Within r2SCAN, Zn2HgSSe2 (No. 36) is found to have a mh* (harmonic average over directions) of 0.278 m0.
When Li (Im-3m) is measured, the C44 is 8.8 GPa (300 K). body-centered cubic lithium was studied in optB86b-vdW (remark: from a calculation that gave no moduli), where its elastic modulus C44 equals 10.8 GPa and its elastic modulus C66 equals 10.8 GPa.
Ge0.17As0.08Se0.75 glass was studied in r²SCAN+rVV10 (remark: a learned potential made the glass), where its mass density (ρ) equals 4.17 g/cm3.
UBi2 (P4/nmm) was studied in r²SCAN+rVV10, where its mean Bader atomic volume of uranium equals 24.2 Å3 and its mean Bader atomic volume of bismuth equals 33.4 Å3.
Within r2SCAN, YMnIrGe2 (No. 119) is found to have a total magnetic moment per atom of 0.00 μB per atom.
Within r2SCAN, Mg5CuAg6 (No. 71) is found to have an imaginary part of the dielectric constant due to interband transitions at 3 eV of 5.0 and an imaginary part of the dielectric constant due to interband transitions at 5 eV of 2.7.
CrMnRuGe (F-43m) was studied in r2SCAN, where its Cr 3d orbital occupancy per atom equals 5.1, its normalized first moment of the occupied Cr 3d projected density of states about EF equals -2.44 eV, its Mn 3d orbital occupancy per atom equals 5.6, its normalized first moment of the occupied Mn 3d projected density of states about EF equals -2.88 eV, its Ru 4d orbital occupancy per atom equals 7.6 and its normalized first moment of the occupied Ru 4d projected density of states about EF equals -2.71 eV.
The (021) surface of YSe5 (Cmcm) was studied in r²SCAN+D4, where its work function φ equals 5.69 eV.
Within r2SCAN, SrNiIn5 (No. 123) is found to have a G of 27.7 GPa, a modulus of elasticity in tension of 70.7 GPa, a ν of 0.28, a calculated density of 7.14 g/cm3, a bulk modulus B of 52.8 GPa and a universal anisotropy factor AU of 0.34.
Li7N2Br (Cmmm) was studied in r2SCAN, where its volume per atom equals 13.1 Å^3/atom.
Within r2SCAN, Ni4GaAl3 (No. 123) is found to have an absorption cross section per particle volume (C_abs/V) for a small sphere immersed in water, 400 to 700 nm of 20 μm²/μm³ and an absorption cross section per particle volume (C_abs/V) for a small sphere immersed in water, 700 to 1350 nm of 10 μm²/μm³.
Within HSE06 + spin-orbit coupling, holes in BaCaGeO4 (No. 11) is found to have a maximum power factor divided by relaxation time at 300 K of 14 ×10¹⁰ W/(m K² s), a maximum power factor divided by relaxation time at 600 K of 18 ×10¹⁰ W/(m K² s) and a maximum power factor divided by relaxation time at 900 K of 19 ×10¹⁰ W/(m K² s).
Within r²SCAN+rVV10, K2PbCeBr8 (No. 10) is found to have a shortest Ce–Br distance of 2.77 Å, a shortest Pb–Br distance of 2.90 Å and a shortest K–Br distance of 3.13 Å.
Within r2SCAN, V6Mo5Pd (No. 71) is found to have an enthalpy of formation of -0.15 eV/atom.
Within r²SCAN+rVV10, CsInThBr6 (No. 163) is found to have an E_above_hull of 73 meV atom⁻¹, a cohesion energy of 3.76 eV/atom, a calculated density of 4.34 g/cm3 and a spin-orbit-corrected formation energy per atom of -1.682 eV/atom.
Sc_{i} in bixbyite scandium oxide was studied in r²SCAN with HSE06 band edges, where its no-phonon line energy for hole trapping by the defect in charge state +2 equals 3.80 eV, its structural relaxation energy after a defect of charge +2 captures a hole equals 0.88 eV, its mean phonon energy ħω for hole capture at q = +2 equals 67 meV, its Huang–Rhys factor (lower bound) for hole capture in the +2 charge state equals 13.0 and its emission maximum assuming radiative hole capture by a center of charge +2 equals 2.92 eV.
Within PBE0, the (B_{Mg} + Ga_{Mg}) complex in magnesium oxide (MgO) (No. 225) is found to have an E(2+/0) - E_VBM of 5.48 eV.
C26H18Br4CuN4O2 (No. 2) was studied in r²SCAN+rVV10, where its E_above_hull equals 270 meV atom⁻¹, its cohesion energy equals 5.13 eV/atom and its calculated density equals 2.14 g/cm3.
lithium strontium orthosilicate (Li2SrSiO4) (No. 152) (300 K) was studied in r2SCAN, where its frequency below which phonons contribute 50% of κL equals 65 cm⁻¹ and its frequency below which phonons contribute 90% of κL equals 186 cm⁻¹.
a monoclinic Sr2Ru3O10(110)/tetragonal InGaSb2(100) [zincblende (110)] stack was studied in r²SCAN+rVV10 (remark: this method failed a lab check: work of separation), where its interfacial work of separation equals 1.37 J/m².
Pb2ZrTiN4 (P4mm) (on the lattice of Ba2ZrTiN4) was studied in LMBJ, where its mh* (harmonic average over directions) equals 0.361 m0.
Within RPBE, orthorhombic gadolinium scandate (remark: in its own antiferromagnetic order) is found to have a total magnetic moment per atom of 0.00 μB per atom.
TaVIr2 (No. 123) was studied in r2SCAN, where its Ta-5d N(EF) per eV per Ta atom equals 0.48, its V-3d N(EF) per eV per V atom equals 0.73 and its Ir-5d N(EF) per eV per Ir atom equals 0.24.
Ba4SiP4 (No. 137) was studied in r²SCAN+rVV10, where its density of states effective mass for electrons equals 0.82 m0, its conduction band effective density of states Nc at 300 K equals 1.9e+19 per cm³, its splitting between the lowest and second-lowest conduction bands equals 0.48 eV, its valence-band hole effective mass equals 0.97 m0, its hole density-of-states effective mass equals 1.5 m0 and its valence band effective density of states Nv at 300 K equals 4.8e+19 per cm³.
CuAu5Zn8 (No. 82) was studied in r2SCAN, where its product of resistivity and electron mean free path along the least favourable axis equals 14.9 ×10⁻¹⁶ Ω m².
HfGe4S6 (P-1) was studied in r2SCAN, where its ion-clamped dielectric constant (r²SCAN) equals 9.43.
V4O9 (No. 62) was studied in r2SCAN, where its total magnetic moment per atom equals 0.15 μB per atom.
Within r2SCAN, Fe9Rh7 (No. 221) is found to have a perceptual lightness L* of 80, an a* value of -2, a CIELAB b* (+ yellow, − blue) of -2 and a CIELAB chroma C* of 3.
Within r²SCAN+U, La3FeO6 (No. 36) is found to have a density of states effective mass for electrons of 5.5 m0, a conduction band effective density of states Nc at 300 K of 3.2e+20 per cm³, an energy offset of the next same-spin conduction band of 0.00 eV, an energy separation to the opposite-spin conduction band minimum of 1.06 eV, a valence-band hole effective mass of 6.8 m0 and a hole density-of-states effective mass of 5.5 m0.
Mg2CdAs2 (P3m1) was studied in r2SCAN, where its Cd 4d orbital occupancy per atom equals 10, its centroid of the occupied Cd 4d PDOS (E_VBM = 0) equals -9.00 eV, its As 4s orbital occupancy per atom equals 1.8, its centroid of the occupied As 4s PDOS (E_VBM = 0) equals -10.79 eV, its As 4p orbital occupancy per atom equals 4.9 and its centroid of the occupied As 4p PDOS (E_VBM = 0) equals -2.57 eV.
rhombohedral iron(III) fluoride (No. 167) (600 K) was studied in r²SCAN+U, where its ω at 50% κph accumulation (100 nm grains) equals 93 cm⁻¹ and its ω at 90% κph accumulation (100 nm grains) equals 342 cm⁻¹.
Within r²SCAN with HSE06 band edges, Al2O3 covered by largely disordered Ru3Sr, with 7 O/nm² at the interface (remark: a learned potential made the glass; doubtful) is found to have a hole Schottky barrier of 4.584 eV.